First-principles data

| Compound | Space group | Method | Result |
|---|---|---|---|
| TaLaP2 | R-3m | AM05 | unit-cell volume (hexagonal axes) 238.6 Å³; number of atoms in the cell 12 |
| UOs4P12 | Im-3 | DFT (r2SCAN) | unit-cell volume 528.0 Å³; number of atoms in the cell 34 |
| Tl2ScCrF6 | I4/mmm | r²SCAN+U | unit-cell volume 333.4 Å³; number of formula units Z 2 |
| Ir4Si3Te | P21/c | DFT (r2SCAN) | unit-cell volume 542.1 Å³; number of atoms in the cell 32; volume per atom 16.94 Å³ |
| Rh3Fe2LiO8 | R-3m | r²SCAN+U | unit-cell volume (hexagonal axes) 446.0 Å³; number of formula units Z 3; volume per atom 10.62 Å³ |
| Pt3Cu2O8 | C2/m | r²SCAN+U | unit-cell volume 295.9 Å³; number of atoms in the cell 26 |
| CrPdO4 | Cmmm | DFT (r2SCAN) | unit-cell volume (12 atoms) 119.5 Å³ |
| CrCoGe2 | P21 | PET-OMat-S (machine-learned potential) | unit-cell volume 105.5 Å³; number of atoms in the cell 8 |